| compound | space group | method | result |
|---|---|---|---|
| monoclinic HfSn2Te6 | C2/m | r2SCAN+D3(BJ) | volume of the unit cell 580.0 Å³; number of formula units Z 2 |
| triclinic Nb2O2IBr3 | P1 | HSE06+D3(BJ) | cell volume V (8 atoms) 183.2 Å³; volume per atom 22.90 Å³ |
| orthorhombic NaTi2O4 | Pnma | r2SCAN+U | cell volume (28 atoms) 294.6 Å³ |
| YPtZnAl2 | I4mm | PBEsol | conventional cell volume 181.6 Å³; number of atoms in the cell 10; volume per atom 18.16 Å³ |
| delta-TaN | Fm-3m | r2SCAN+D4 | conventional cell volume (Z = 4) 84.56 Å³; volume per atom 10.57 Å³ |
| orthorhombic TlCa2BiTe4 | Cmmm | r2SCAN+rVV10 | unit cell volume 533.4 Å³; number of atoms in the cell 16 |
| hexagonal Pd2Ge | P-62m | rVV10 | unit-cell volume (Z = 3) 142.7 Å³ |
| tetragonal Mg2Y4MnCrB2 | I4/mmm | MACE-MPA-0 (machine-learned potential) | unit cell volume 427.0 Å³; number of atoms in the cell 20; volume per atom 21.35 Å³ |
| tetragonal AlBP2 | P-4m2 | r2SCAN | unit-cell volume 126.6 Å³; number of formula units Z 2 |
| monoclinic Ge | P2/m | r2SCAN+rVV10 | cell volume 1227 Å³; number of atoms in the cell 54 |
| monoclinic HgSnCl4 | C2/c | r2SCAN+rVV10 | cell volume V (24 atoms) 675.8 Å³ |
| trigonal Sc2InN3 | P-3m1 | optB86b-vdW | unit-cell volume 70.94 Å³; number of atoms in the cell 6 |
| tetragonal RaBa2WO6 | I4/m | HSE06 | unit-cell volume (Z = 2) 345.6 Å³; volume per atom 17.28 Å³ |
| tetragonal Ba2MgTe2I2 | I4/mmm | SevenNet-0 (machine-learned potential) | volume of the unit cell 569.5 Å³; number of formula units Z 2 |
| orthorhombic Cu2SiSeTe2 | Cmc2_1 | r2SCAN | unit cell volume 579.6 Å³; number of formula units Z 4 |
| trigonal InGa2AlAs4 | P3m1 | LDA | unit cell volume 188.2 Å³; number of formula units Z 1 |
| tetragonal Sr2AsBr | I4_1/amd | HSE06 | unit-cell volume (Z = 4) 527.8 Å³; volume per atom 32.98 Å³ |
| tetragonal NbPb2CGe2 | I-4m2 | PBEsol | volume of the unit cell 267.7 Å³; number of formula units Z 2 |
| tetragonal BaScGe | P4/nmm | r2SCAN+rVV10 | unit cell volume (6 atoms) 175.3 Å³ |
| cubic NaLaHfPbO6 | F-43m | r2SCAN | unit cell volume (40 atoms) 564.7 Å³ |
| orthorhombic Yb2CoNi3Si4 | C222 | PBEsol | unit cell volume 286.1 Å³; number of formula units Z 2 |
| tetragonal Gd2CuO4 | I4/mmm | r2SCANh | cell volume V 178.1 Å³; number of atoms in the cell 14 |
| tetragonal LaMoGeN | P4/nmm | r2SCAN | volume of the unit cell (8 atoms) 141.5 Å³ |
| hexagonal Zr2GeO3 | P-6m2 | LDA | conventional cell volume (6 atoms) 77.34 Å³ |
| Ga3NAs2 | I-4m2 | r2SCAN | cell volume (Z = 2) 221.0 Å³ |
| cubic Sc3Bi | Pm-3m | r2SCAN+rVV10 | unit cell volume 94.56 Å³; number of formula units Z 1 |
| orthorhombic NiO2F | C222_1 | r2SCAN | unit cell volume 149.3 Å³; number of formula units Z 4 |
| hexagonal AlGe3MoN5 | P6_3mc | r2SCAN | unit-cell volume (20 atoms) 246.6 Å³ |
| rhombohedral Al5P2AsSb2 | R3m | r2SCAN | unit cell volume (hexagonal axes) 731.3 Å³; number of atoms in the cell 30 |
| trigonal Hg2SSe | P3m1 | Stillinger-Weber (force field) | cell volume V (4 atoms) 106.3 Å³ |
| tetragonal Cu3AsO4 | I-42m | r2SCAN | conventional cell volume 192.2 Å³; number of formula units Z 2 |
| SrPt3P | P4/nmm | r2SCAN | cell volume V (Z = 2) 184.3 Å³ |